Simulation summary

r2SCAN+rVV10 gives Au2CuGeTe4 (space group No. 82) an energy above the convex hull of 55 meV/atom, an energy of cohesion of 3.27 eV/atom, an electronic density of states at the Fermi level N(EF) of 0.45 per eV per atom, an unrenormalised electronic heat capacity coefficient of 8.48 mJ/(mol K²), a ρ_calc of 7.64 g/cm³ and an E_form (SOC) of -0.031 eV/atom.
r2SCAN predicts that Ga3InCu (space group No. 11) has an energy above the convex hull of 80 meV/atom, an energy of cohesion of 2.94 eV/atom, an electronic density of states at the Fermi level N(EF) of 0.32 per eV per atom, an unrenormalised electronic heat capacity coefficient of 3.75 mJ/(mol K²) and a ρ_calc of 7.24 g/cm³.
r2SCAN predicts that AgIr2B2 (space group No. 139) has an energy above the convex hull of 102 meV/atom, an energy of cohesion of 6.01 eV/atom, an electronic density of states at the Fermi level N(EF) of 0.25 per eV per atom, an unrenormalised electronic heat capacity coefficient of 2.90 mJ/(mol K²), a ρ_calc of 14.13 g/cm³ and an E_form (SOC) of -0.094 eV/atom.
r2SCAN gives In2Mg3Sc3 (space group No. 47) an energy above the convex hull of 26 meV/atom, an energy of cohesion of 3.06 eV/atom, an electronic density of states at the Fermi level N(EF) of 0.63 per eV per atom, an unrenormalised electronic heat capacity coefficient of 11.84 mJ/(mol K²) and a ρ_calc of 4.08 g/cm³.
r2SCAN gives Ru5HfSc4 (space group No. 123) an energy above the convex hull of 4 meV/atom, an energy of cohesion of 6.04 eV/atom, an electronic density of states at the Fermi level N(EF) of 0.59 per eV per atom, an unrenormalised electronic heat capacity coefficient of 14.0 mJ/(mol K²), a ρ_calc of 8.75 g/cm³ and an E_form (SOC) of -0.640 eV/atom.
r2SCAN gives Mg8PdIn2 (space group I4/mmm) an energy above the convex hull of 4 meV/atom, an energy of cohesion of 2.28 eV/atom, an electronic density of states at the Fermi level N(EF) of 0.31 per eV per atom, an unrenormalised electronic heat capacity coefficient of 7.9 mJ/(mol K²) and a ρ_calc of 3.72 g/cm³.
r2SCAN gives Al2GaAg (space group No. 166) an energy above the convex hull of 45 meV/atom, an energy of cohesion of 3.20 eV/atom, an electronic density of states at the Fermi level N(EF) of 0.30 per eV per atom, an unrenormalised electronic heat capacity coefficient of 2.84 mJ/(mol K²) and a ρ_calc of 5.80 g/cm³.
r2SCAN gives In3CoY3Si2 (space group No. 189) an energy above the convex hull of 106 meV/atom, an energy of cohesion of 4.34 eV/atom, an electronic density of states at the Fermi level N(EF) of 0.22 per eV per atom, an unrenormalised electronic heat capacity coefficient of 4.68 mJ/(mol K²) and a ρ_calc of 6.35 g/cm³.